Computed values

* trigonal Nb3TeI7 (P3m1, No. 156): r2SCAN+rVV10 density 6.07 g/cm³, energy above competing phases -39 meV/atom, cohesive energy 3.67 eV/atom
* NiHf(BO3)2 (Pnn2): r2SCAN+U density 5.67 g/cm³, energy above competing phases 56 meV/atom
* tetragonal La2Au3Al4Si (P-4m2, No. 115): DFT-r2SCAN density 8.15 g/cm³
* orthorhombic La3IrAs (Cmcm, No. 63): r2SCAN+rVV10 density 7.78 g/cm³
* indium silicon oxide glass (In0.85Si0.15O1.575): r2SCAN+rVV10 (remark: a learned potential made the glass) density 6.21 g/cm³
* orthorhombic CrCo3 (Pmmn, No. 59): DFT-PBEsol (remark: doubtful) density 9.324 g/cm³, mean distance to the nearest neighbour 2.405 Å, lattice constant a 3.901 Å, lattice constant b 4.908 Å, lattice constant c 4.257 Å, mean distance from the Co site to its 12 nearest neighbours 2.433 Å
* tetragonal ordered La3In0.75Ga0.25 (P4/mmm, No. 123): DFT-r2SCAN density 6.73 g/cm³
* non-crystalline Fe-P-B (24 at.% P and 7 at.% B, balance Fe): DFT-r2SCAN (remark: a learned potential made the glass) density 6.842 g/cm³, mean coordination 11.59, mean bond length 2.504 Å, formation energy -0.134 eV/atom
* rhombohedral Li2TcCl6 (R-3, No. 148): r2SCAN+rVV10 density 2.84 g/cm³, energy above competing phases -40 meV/atom, cohesive energy 3.54 eV/atom
* rhombohedral CuRhAl12 (R-3, No. 148): DFT-r2SCAN density 3.847 g/cm³, mean distance to the nearest neighbour 2.718 Å, lattice constant a 7.324 Å, lattice constant c 13.66 Å, mean distance from the Rh site to its 12 nearest neighbours 2.741 Å
* tetragonal La2TiPt4Sn3 (P-4m2, No. 115): DFT-r2SCAN density 10.9 g/cm³
* Ni, nonmagnetic calculation: r2SCAN+rVV10 density 9.48 g/cm³, cohesive energy 4.79 eV/atom, states at Fermi level 3.385 per eV per atom [measured: Ni (Fm-3m): density = 8.85 g/cm³ (99.0% Ni, annealed), cohesive energy = 4.44 eV per atom (extrapolated to 0 K)]
* Mn3Ir (P4/mmm): DFT-r2SCAN density 10.4 g/cm³ [measured: Mn3Ir (L12 (AuCu3 type), Pm-3m): density = 11070 kg/m³]
* triclinic CsTaOBr3Cl (P1, No. 1): DFT-r2SCAN density 4.832 g/cm³, mean distance to the nearest neighbour 2.443 Å, lattice constant a 3.965 Å, lattice constant b 6.950 Å, lattice constant c 8.446 Å, mean distance from Cl to its nearest neighbour 2.381 Å
* monoclinic Zr5TaN6 (C2/m, No. 12): DFT-r2SCAN density 8.47 g/cm³, energy above competing phases 72 meV/atom, cohesive energy 7.21 eV/atom, states at Fermi level 0.35 per eV per atom
* hexagonal DyCuSn (P6_3mc, No. 186): DFT-r2SCAN density 8.96 g/cm³, energy above competing phases -84 meV/atom, states at Fermi level 0.12 per eV per atom
* hexagonal LiCr3N4 (P6_3/mmc, No. 194), nonmagnetic calculation: DFT-r2SCAN density 5.72 g/cm³, cohesive energy 4.47 eV/atom, states at Fermi level 0.406 per eV per atom
* Nb2Fe2SnTe (P-4m2): r2SCAN+rVV10 density 8.74 g/cm³, energy above competing phases 85 meV/atom, cohesive energy 5.06 eV/atom
* amorphous W63Mo37: DFT-r2SCAN (remark: a learned potential made the glass; some cells are partly ordered) density 15.4 g/cm³
* monoclinic AgP2 (P2_1/c, No. 14): DFT-r2SCAN density 4.96 g/cm³, energy above competing phases 0 meV/atom, cohesive energy 3.26 eV/atom [measured: density = 5.01 g/cm³]
* hexagonal LiTa2AsTe2 (P6_3/mmc, No. 194): DFT-r2SCAN density 9.31 g/cm³, energy above competing phases 99 meV/atom, cohesive energy 4.74 eV/atom, states at Fermi level 0.12 per eV per atom
* NbW (Cmmm): DFT-r2SCAN density 13.70 g/cm³, mean distance to the nearest neighbour 2.783 Å
* tetragonal HfCr2B2 (I4/mmm, No. 139): DFT-r2SCAN density 9.48 g/cm³, energy above competing phases 135 meV/atom, cohesive energy 5.65 eV/atom, states at Fermi level 0.37 per eV per atom
* Pb4Zn2Se3Te3 (Cm): DFT-PBEsol density 7.393 g/cm³, mean distance to the nearest neighbour 2.741 Å, lattice constant a 15.52 Å, lattice constant b 4.214 Å, lattice constant c 12.33 Å, β of the conventional cell 118.4 °